## rhombohedral Mn2Li7O6F3 in R-3
r2SCAN+U results
unit cell volume (hexagonal axes, Z = 3): 439.6 Å³

## B1 PbSe
SevenNet-l3i5 (machine-learned potential) results
conventional cell volume: 240.7 Å³
number of atoms in the cell: 8

## monoclinic Pt4Ni2Co3 in C2/m
r2SCAN results
volume of the conventional unit cell: 235.1 Å³
number of atoms in the cell: 18

## rhombohedral PtAg6F12 in R-3
r2SCAN results
cell volume V (hexagonal axes, 57 atoms): 848.7 Å³

## tetragonal Y2La2BaO7 in P4_2/mnm
HSE06 results
unit cell volume: 785.3 Å³
number of atoms in the cell: 48
volume per atom: 16.36 Å³

## cubic CoGeSi in F-43m
r2SCAN results
unit cell volume: 161.7 Å³
number of formula units Z: 4
volume per atom: 13.48 Å³

## orthorhombic CuCsCl3 in C222_1
PBEsol results
volume of the unit cell: 1030 Å³
number of formula units Z: 8

## B2 AuCd
PBEsol results
unit cell volume: 36.66 Å³
number of formula units Z: 1

## In3Al3As3Bi2Sb in Cm
MACE-MPA-0 (machine-learned potential) results
volume of the conventional unit cell (24 atoms): 728.0 Å³
volume per atom: 30.33 Å³

## W2S3Se in Cm
PET-OMAD-S+D3(BJ) (machine-learned potential) results
unit cell volume: 204.7 Å³
number of atoms in the cell: 12

## monoclinic Zn2Li2O3 in C2
r2SCAN results
unit cell volume: 139.3 Å³
number of formula units Z: 2

## triclinic C12H16NiO2S8 in P-1
LDA results
unit-cell volume: 430.5 Å³
number of formula units Z: 1